Computed values

GaAl$_{3}$Sb$_{4}$ [P3m1, no. 156] / GGA-PBEsol / unit cell volume (8 atoms): 232.0 Å³
RuCo$_{2}$IrSi$_{8}$ [Pmmm, no. 47] / r²SCAN+rVV10 / unit cell volume (12 atoms): 163.5 Å³ / volume per atom: 13.62 Å³
MnFeGa$_{4}$O$_{8}$ [F$\bar{4}$3m, no. 216] / r2SCAN meta-GGA (remark: not the ground state) / unit cell volume (Z = 4): 603.6 Å³
Pt$_{3}$Co$_{4}$Ge$_{4}$ [P3m1, no. 156] / r2SCAN meta-GGA / unit cell volume (11 atoms): 155.3 Å³
Cd3ZnTeSe3 [Amm2] / Stillinger-Weber (force field) / unit-cell volume (16 atoms): 446.2 Å³ / volume per atom: 27.89 Å³
Ga4P3As [R3m] / PET-OMAD-S (machine-learned potential) / cell volume (hexagonal axes): 497.4 Å³ / number of formula units Z: 3
CuZr$_{2}$N$_{3}$ [R$\bar{3}$m, no. 166] / HSE06 hybrid DFT / unit-cell volume (hexagonal axes, 18 atoms): 236.7 Å³
BiAl2Se4 [#126] / r2SCAN meta-GGA / unit cell volume (28 atoms): 783.2 Å³
rock-salt ThC [Fm-3m] / r2SCAN meta-GGA / conventional cell volume: 154.2 Å³ / number of atoms in the cell: 8 / volume per atom: 19.28 Å³
Al$_{7}$GaN$_{4}$P$_{4}$ [P1, no. 1] / r2SCAN meta-GGA / unit-cell volume: 237.1 Å³ / number of atoms in the cell: 16
CaInAlSe4 [I-4] / DFT-LDA (remark: doubtful: it relaxed to a cell whose proportions differ from the given one's by over 8%) / conventional cell volume (14 atoms): 365.7 Å³
Ga$_{2}$TeSe [P3m1, no. 156] / PBEsol+D3(BJ) / volume of the conventional unit cell (8 atoms): 204.4 Å³
strontium hydrogen selenite [P$\bar{1}$, no. 2] / r²SCAN+rVV10 / cell volume (22 atoms): 294.8 Å³ / volume per atom: 13.40 Å³
Mg$_{2}$ZrRh$_{4}$Ge [P4/mmm, no. 123] / HSE06 hybrid DFT / volume of the conventional unit cell: 118.5 Å³ / number of formula units Z: 1 / volume per atom: 14.81 Å³
BaSbAsBi [Cm, no. 8] / PET-OMat-S (machine-learned potential) / unit cell volume: 564.3 Å³ / number of atoms in the cell: 16
Nb$_{2}$CuSi$_{2}$ [Immm, no. 71] / GGA-PBEsol / volume of the unit cell: 143.2 Å³ / number of formula units Z: 2